DFT results

rhombohedral SrNa2GeI6 (#146), same cell size and shape as Na2SrSnI6 by DSH => calculated VBM–CBM gap 4.61 eV